Calculated properties

Q: What does r2SCAN+rVV10 shifted to the HSE06 gap give for Cl8Li2OsSr (space group No. 2)?
A: The refractive index at long wavelengths is 1.91, the electronic permittivity is 3.64, the refractive index at 589 nm is 1.99, the birefringence at long wavelengths is 0.133, the birefringence at 589 nm is 0.245 and the onset of direct absorption at 1 per μm is 2.04 eV.

Q: What does r2SCAN+U shifted to the HSE06 gap give for AgMo3O16P3 (space group No. 2)?
A: The refractive index at long wavelengths is 1.96, the electronic permittivity is 3.84, the refractive index at 589 nm is 2.06, the birefringence at long wavelengths is 0.186, the birefringence at 589 nm is 0.201 and the onset of direct absorption at 1 per μm is 2.27 eV.

Task: estimate the r2SCAN+rVV10 shifted to the HSE06 gap result for As3Ca4 (space group No. 55).
Answer: refractive index at long wavelengths 2.89, electronic permittivity 8.36, refractive index at 589 nm 3.43, birefringence at long wavelengths 0.093, birefringence at 589 nm 0.116 and onset of direct absorption at 1 per μm 2.07 eV

Q: What does r2SCAN+rVV10 shifted to the HSE06 gap give for Br8Ca2CdSn (space group No. 10)?
A: The refractive index at long wavelengths is 1.98, the electronic permittivity is 3.93, the refractive index at 589 nm is 2.06, the birefringence at long wavelengths is 0.057, the birefringence at 589 nm is 0.062 and the Abbe number is 18.